Simulation summary

formula, symmetry, case, expt., theory, remark, result
CuAgZr, "I4mm, no. 107", -, -, r2SCAN, -, frequency of the lowest Γ-point optical mode (negative values denote imaginary frequencies) 142.6 1/cm
AlGaRu2, "P4/mmm, no. 123", -, -, r2SCAN, -, N(E) within ~0.2 eV of EF 0.785 states/eV per atom; avg. Fermi velocity vF 4.719 10⁵ m/s; shear modulus (VRH average) 112.1 GPa; VRH Young's modulus 288.5 GPa; C11 342.5 GPa; C12 167.0 GPa
Mn3Li8Ge4O15, "P1, no. 1", -, -, r2SCAN+U, the magnetic order is undecided, magnetic moment per atom 0.17 μB per atom
sinoite (Si2N2O), -, V_Si–F_O complex, -, r2SCAN, the host may rearrange around F_O–v_Si(+1); the host may rearrange around F_O–v_Si(0), (0/+) donor level above the valence band 1.81 eV
CeOCl, "P4/nmm, no. 129", -, -, r2SCAN+U, -, Cl 3p orbital occupancy per atom 5.4; occupied Cl 3p band centre relative to the VBM -4.57 eV
GaMnGe, "P4/nmm, no. 129", -1.2% biaxial strain in the (100) plane, "unstrained GaMnGe (Cu2Sb type, P4/nmm): saturation moment per atom = 0.553 μB", rVV10, -, magnetic moment per atom 0.62 μB per atom
Sr2Bi3, Pnna, -, -, r2SCAN+rVV10, -, ρ_calc 7.60 g/cm3
monoclinic Al2SrO4, -, conduction electrons, -, HSE06+SOC, -, "S (600 K, doping 1e+18 cm⁻³) -474 μV/K; S (600 K, doping 1e+19 cm⁻³) -279 μV/K; S (600 K, doping 1e+20 cm⁻³) -110 μV/K"